formula  space group  functional  convex hull distance ΔE_hull [meV/atom]  E_coh [eV/atom]  Fermi-level density of states [per eV per atom]  bare electronic specific heat coefficient γ [mJ/(mol K²)]  ρ [g/cm^3]
hexagonal CuNiSr  P-6m2, No. 187  r2SCAN  107  3.40  0.51  3.60  5.58